First-principles data

NaHfF₅ (#148) by r2SCAN => electronic permittivity 2.25, lowest optical vibration at Γ 91 cm⁻¹, highest vibration at Γ, with the longitudinal shift 616 cm⁻¹
CaMg₂GaN₃ (#160) by r2SCAN => electronic permittivity 5.71, lowest optical vibration at Γ 139 cm⁻¹, highest vibration at Γ, with the longitudinal shift 746 cm⁻¹, mean frequency of the polar vibrations 294 cm⁻¹
WPo₃O₉ (#147) by r2SCAN => electronic permittivity 5.63
CsTl₂BiF₆ (#47) by HSE06 => electronic permittivity 2.99, lowest optical vibration -52 cm⁻¹, top vibration frequency 372 cm⁻¹
SnGeS₃ (#9) by r2SCAN => electronic permittivity 6.05
KNaB₂O₄ (#5) by HSE06 => electronic permittivity 2.25, lowest optical vibration at Γ 16 cm⁻¹, highest vibration at Γ, with the longitudinal shift 1580 cm⁻¹
cubic NaTaO3 (Pm-3m) by r2SCAN => electronic permittivity 4.65, lowest optical vibration -75 cm⁻¹, highest vibration at Γ, with the longitudinal shift 874 cm⁻¹
RaC₄O₄ (#88) by r2SCAN => electronic permittivity 3.16, lowest optical vibration at Γ 66 cm⁻¹, highest vibration at Γ, with the longitudinal shift 1814 cm⁻¹
SrZnPF (#129) by r2SCAN => electronic permittivity 6.24, lowest optical vibration at Γ 76 cm⁻¹, highest vibration at Γ, with the longitudinal shift 387 cm⁻¹, lowest polar vibration 76 cm⁻¹, static birefringence 0.60
Sb2SeS2 (P21/m) by PBEsol => electronic permittivity 16.39, lowest optical vibration at Γ 44 cm⁻¹, highest vibration at Γ, with the longitudinal shift 304 cm⁻¹, mean frequency of the polar vibrations 66 cm⁻¹
(H3O)UVO6 (P21/c) by r2SCAN => electronic permittivity 3.92
SrBC₃N₃ (#167) by r2SCAN => electronic permittivity 4.12, lowest optical vibration at Γ 54 cm⁻¹, highest vibration at Γ, with the longitudinal shift 2166 cm⁻¹